Calculated properties

Crystal, Space group, Functional, Result
GaInO4Zn, No. 8, DFT-PBEsol, unit cell volume (14 atoms) 163.9 Å³; volume per atom 11.71 Å³
HgRb2Te, No. 225, rMS-RPBEl, unit cell volume 723.7 Å³; number of formula units Z 4
HgS4Zn3, No. 121, DFT (r2SCAN), unit cell volume 335.7 Å³; number of atoms in the cell 16; volume per atom 20.98 Å³
LiO4RhTi, No. 26, DFT (r2SCAN), unit cell volume (14 atoms) 144.2 Å³; volume per atom 10.30 Å³
BiLi2O6Sb, No. 17, DFT (r2SCAN), unit cell volume 230.6 Å³; number of formula units Z 2
BaNiO6SrU, No. 216, HISS, unit cell volume 556.5 Å³; number of formula units Z 4
C2GeN8SiSn2, No. 6, DFT-PBE, unit cell volume 159.7 Å³; number of atoms in the cell 14
Cl5H2K3Mn2, No. 71, r²SCAN+rVV10, unit cell volume (Z = 2) 510.5 Å³
Sr2CaSi3P6, I-42d, r²SCAN+rVV10, unit cell volume (48 atoms) 1068 Å³
GaNi6Ru, No. 69, DFT (r2SCAN), unit cell volume 362.6 Å³; number of formula units Z 4
Sr4Sn3Ge, Pmm2, MACE-MPA-0 (machine-learned potential), unit cell volume (8 atoms) 268.9 Å³
Ag2AsBiNi2O12V2, No. 15, r²SCAN+U, unit cell volume 1016 Å³; number of formula units Z 4; volume per atom 12.70 Å³
Fe5Mn3, No. 35, MEAM (force field), unit cell volume (16 atoms) 190.9 Å³
ruarsite (AsRuS), -, DFT-PBEsol, unit cell volume 191.1 Å³; number of atoms in the cell 12
FP3Rb2Th2, No. 166, DFT (r2SCAN), unit cell volume (hexagonal axes) 675.6 Å³; number of formula units Z 3
Cu2PbSeTe2, No. 36, SevenNet-0 (machine-learned potential), unit cell volume (24 atoms) 696.4 Å³; volume per atom 29.02 Å³
Ge2Rh4Zn, No. 123, PET-OMat-S (machine-learned potential), unit cell volume (Z = 1) 103.0 Å³
Ag6Pd, No. 148, EAM (force field), "unit cell volume (hexagonal axes, 21 atoms) 350.4 Å³; volume per atom 16.69 Å³"
CaF6FeLi, No. 163, PBE+U, unit cell volume (Z = 2) 231.3 Å³; volume per atom 12.85 Å³
Bi3GeSbSe7, No. 156, optB88-vdW, unit cell volume (Z = 1) 337.0 Å³
CaO3Sn, No. 62, DFT-PBE, unit cell volume 256.0 Å³; number of atoms in the cell 20
N3Na, No. 12, DFT (r2SCAN), unit cell volume 110.3 Å³; number of atoms in the cell 8
monoclinic GaTe, -, BEEF-vdW, unit cell volume (24 atoms) 824.4 Å³; volume per atom 34.35 Å³
CCu2S2Ta2, No. 164, DFT (r2SCAN), unit cell volume (Z = 1) 99.47 Å³
MoOsSi, No. 62, DFT (r2SCAN), unit cell volume (12 atoms) 170.9 Å³
Na2O5Si2, No. 37, DFT (r2SCAN), unit cell volume (36 atoms) 492.8 Å³; volume per atom 13.69 Å³
AlGeS3, P-31m, PET-OMAD-S+D3(BJ) (machine-learned potential), unit cell volume 189.4 Å³; number of atoms in the cell 10
MnNbF6, Fm-3m, r²SCAN+U, unit cell volume (Z = 4) 547.8 Å³
CoP, No. 62, DFT (r2SCAN), unit cell volume 90.40 Å³; number of formula units Z 4
Cu4TiTe4, I-42m, r²SCAN+SOC, unit cell volume (Z = 2) 427.8 Å³
AlBBiGa4N4Sb, No. 8, r²SCAN+SOC, unit cell volume (Z = 2) 357.5 Å³
B3Nb5, No. 62, DFT (r2SCAN), unit cell volume (64 atoms) 838.4 Å³